First-principles data

When AuAlSe2 in I-42d is calculated with SevenNet-0 (machine-learned potential), the volume of the conventional unit cell (Z = 4) is 406.9 Å³. When Ga5PtRu4 in P4/mmm, tetragonal is calculated with WC, the conventional cell volume is 137.2 Å³, the number of atoms in the cell is 10 and the volume per atom is 13.72 Å³. We ran r2SCAN on Sn2Ga3CuCa3 in P-62m, hexagonal and found that its unit cell volume (9 atoms) is 203.6 Å³. We ran r2SCAN on TaTi2Co9 in P-3m1 and found that its unit cell volume is 135.5 Å³, its number of formula units Z is 1 and its volume per atom is 11.29 Å³. We ran r2SCAN on PdLaSb in P6_3mc, hexagonal and found that its unit cell volume is 153.1 Å³ and its number of formula units Z is 2. We ran r2SCAN on CsRbAuP in Ama2 and found that its unit cell volume is 534.7 Å³, its number of formula units Z is 4 and its volume per atom is 33.42 Å³. We ran SevenNet-0 (machine-learned potential) on scheelite-type TcTlO4 and found that its unit-cell volume is 466.3 Å³ and its number of atoms in the cell is 24. We ran r2SCAN on CaZr(AsO4)(PO4) in I-4m2 and found that its unit cell volume is 283.4 Å³ and its number of formula units Z is 2.